Er4Rh7Sb6 in Im-3m by r2SCAN (remark: 4f levels left out) => energy above hull 0.0 meV/atom, states at Fermi level 0.46 per eV per atom, unenhanced Sommerfeld coefficient 18.4 mJ/(mol K²), density 10.71 g/cm³, formation energy with spin-orbit coupling -0.957 eV/atom
W2CrMn3 in R-3m by r2SCAN => energy above hull 158 meV/atom, cohesive energy 4.69 eV/atom, states at Fermi level 0.82 per eV per atom, unenhanced Sommerfeld coefficient 11.58 mJ/(mol K²), density 12.42 g/cm³, formation energy with spin-orbit coupling 0.164 eV/atom
SrMg2F6 in P-31m by r2SCAN => isochoric heat capacity (50 K) 32.4 J/(mol K), isochoric heat capacity (100 K) 84.6 J/(mol K), isochoric heat capacity (200 K) 156.6 J/(mol K), isochoric heat capacity (298 K) 187.2 J/(mol K), isochoric heat capacity (600 K) 214.2 J/(mol K), isochoric heat capacity (1000 K) 220.5 J/(mol K)
Cu3Sn with 9/30 of the Cu sublattice occupied by Ni and 3/10 of the Sn sublattice by Al by r2SCAN => volume change on forming from the elements -9.99 %, heat of formation -0.114 eV/atom, energy above competing phases 0.072 eV/atom